* wurtzite CdO (space group P6_3mc): HSE06, harmonic, at constant volume HSE06 harmonic constant-volume heat capacity CV at 298 K 42.6 J/(mol K) [measured: CdO (B1, Fm-3m): heat capacity 43.43 J/(mol K) (298 K)]